Simulation summary

1. NaNi2O4 [Pc, #7]: r2SCAN unit cell volume (Z = 4) 306.6 Å³
2. ZnIn3PTeSe3 [P1, #1]: PBEsol unit cell volume 248.1 Å³, number of atoms in the cell 9
3. Zn3SnO5 [Pmn21]: r²SCAN+rVV10 unit-cell volume 838.1 Å³, number of formula units Z 8, volume per atom 11.64 Å³
4. Fe2Co2PtNi [Amm2, #38]: PBEsol unit cell volume (12 atoms) 138.7 Å³
5. Ti3AuSb5 [P2_1/m, #11]: r²SCAN+rVV10 unit cell volume 379.4 Å³, number of atoms in the cell 18, volume per atom 21.08 Å³
6. BaVO3 [P6_3/mmc, #194]: r2SCAN unit-cell volume 259.2 Å³, number of atoms in the cell 20
7. MgSF [C2/m, #12]: r2SCAN unit cell volume 203.0 Å³, number of formula units Z 4
8. InAsS [C2/m, #12]: r²SCAN+D3(BJ) volume of the conventional unit cell 316.8 Å³, number of atoms in the cell 12, volume per atom 26.40 Å³